{"compound": "rhombohedral Pu3Rb4ScSe8", "space_group": "R-3m, #166", "method": "r2SCAN+rVV10", "average Bader charge of Rb [e]": 0.78, "average Bader charge of Sc [e]": 1.84, "average Bader charge of Pu [e]": 1.73, "average Bader charge of Se [e]": -1.27}
{"compound": "tetragonal Al3CrTi4", "space_group": "P4/mmm, #123", "method": "DFT (r2SCAN)", "average Bader charge of Ti [e]": 0.85, "average Bader charge of Cr [e]": -0.99, "average Bader charge of Al [e]": -0.80}
{"compound": "Hf5MoFe4", "space_group": "P4/mmm", "method": "DFT (r2SCAN)", "average Bader charge of Hf [e]": 1.21, "average Bader charge of Mo [e]": -1.07, "average Bader charge of Fe [e]": -1.25}
{"compound": "hexagonal Ge6Ni6Zr", "space_group": "P6/mmm, #191", "method": "DFT (r2SCAN)", "average Bader charge of Zr [e]": 1.53, "average Bader charge of Ni [e]": -0.17, "average Bader charge of Ge [e]": -0.09}
{"compound": "tetragonal Ag2Au9Ge", "space_group": "P4/mmm, #123", "method": "DFT (r2SCAN)", "average Bader charge of Ag [e]": 0.30, "average Bader charge of Au [e]": -0.12, "average Bader charge of Ge [e]": 0.48}
{"compound": "tetragonal Ag2Mg6Y", "space_group": "P4/mmm, #123", "method": "DFT (r2SCAN)", "average Bader charge of Y [e]": 1.69, "average Bader charge of Mg [e]": 0.56, "average Bader charge of Ag [e]": -2.54}
{"compound": "Mn2Se4Si olivine", "method": "DFT (r2SCAN)", "average Bader charge of Mn [e]": 1.20, "average Bader charge of Si [e]": 2.21, "average Bader charge of Se [e]": -1.15}
{"compound": "orthorhombic AgAlLa2", "space_group": "Pmm2, #25", "method": "DFT (r2SCAN)", "average Bader charge of La [e]": 1.09, "average Bader charge of Ag [e]": -1.22, "average Bader charge of Al [e]": -0.96}